First-principles data

According to r2SCAN+U, ZnMnP2O7 [P-1] has a Zn 3d orbital occupancy per atom of 10, an occupied Zn 3d band centre relative to the VBM of -5.25 eV, a Mn 3d orbital occupancy per atom of 5.1, an occupied Mn 3d band centre relative to the VBM of -2.29 eV, a P 3p orbital occupancy per atom of 1.1 and an occupied P 3p band centre relative to the VBM of -6.59 eV.
At the r2SCAN level, NdNi2Ge2 [I4/mmm] shows a Ge 4p orbital occupancy per atom of 3.0 and a germanium 4p band centre (filled states only, Fermi level at zero) of -3.32 eV.
At the r2SCAN level, Pt6AuZn5 [Immm] shows a Pt 5d orbital occupancy per atom of 9.3, a platinum 5d band centre (filled states only, Fermi level at zero) of -3.15 eV, an Au 5d orbital occupancy per atom of 9.7, a gold 5d band centre (filled states only, Fermi level at zero) of -4.64 eV, a Zn 3d orbital occupancy per atom of 10 and a zinc 3d band centre (filled states only, Fermi level at zero) of -7.28 eV.
According to r2SCAN+rVV10, Rb4YAc3S8 [R-3m] has a Rb 4p orbital occupancy per atom of 6.0, an occupied Rb 4p band centre relative to the VBM of -9.78 eV, an Y 4d orbital occupancy per atom of 1.6, an Ac 6d orbital occupancy per atom of 1.8, an Ac 5f orbital occupancy per atom of 0.5 and an occupied Ac 5f band centre relative to the VBM of -1.89 eV.
At the r2SCAN+rVV10 level, La3ScTe6 [Pnnm] shows a La 5d orbital occupancy per atom of 1.9, a La 4f orbital occupancy per atom of 0.2, an occupied La 4f band centre relative to the VBM of -1.73 eV, a Sc 3d orbital occupancy per atom of 1.7, an occupied Sc 3d band centre relative to the VBM of -2.43 eV and a Te 5s orbital occupancy per atom of 1.7.
According to r2SCAN, Cu4Si [I4/m] has a Cu 3d orbital occupancy per atom of 9.7, a copper 3d band centre (filled states only, Fermi level at zero) of -3.56 eV, a Si 3p orbital occupancy per atom of 3.5 and a silicon 3p band centre (filled states only, Fermi level at zero) of -4.61 eV.
At the r2SCAN+U level, GdVO3 [P-1] shows an O 2p orbital occupancy per atom of 4.9 and an occupied O 2p band centre relative to the VBM of -4.05 eV.
At the r2SCAN+rVV10 level, C2H14N2Nd2O16S4 [P21/c] shows a N 2p orbital occupancy per atom of 3.9, an occupied N 2p band centre relative to the VBM of -7.46 eV, a H 1s orbital occupancy per atom of 0.5, an occupied H 1s band centre relative to the VBM of -6.68 eV, a Nd 5d orbital occupancy per atom of 1.2 and an occupied Nd 5d band centre relative to the VBM of -4.17 eV.